crystal & space group & system & functional & energy of cleavage [J m-2] \\
\hline
GaIn$_{3}$TeSe$_{3}$ & Cm & nanosheet, 1 layer & SevenNet-0+D3(BJ) (machine-learned potential) & 0.28 \\
Mo$_{2}$S$_{3}$Se & Pm & nanosheet, 4 layers & rVV10 & 0.50 \\
Ga$_{4}$SeS$_{3}$ & Cm & nanosheet, 1 layer & PBEsol+D3 & 0.38 \\
antimony(III) selenide & Pnma & nanosheet, 2 layers & PET-OMAD-S+D3(BJ) (machine-learned potential) & 0.85 \\
SbScSeTe$_{2}$ & R3m & nanosheet, 1 layer & PBE+D3(BJ) & 0.60 \\
ZrHf$_{2}$S$_{6}$ & P-31m & nanosheet, 4 layers & SevenNet-0+D3(BJ) (machine-learned potential) & 0.44 \\
lead(II) oxalate & P-1 & nanosheet, 1 layer & LDA & 0.48 \\
Ga$_{2}$TeSe & R3m & nanosheet, 2 layers & PBEsol+D3 & 0.40 \\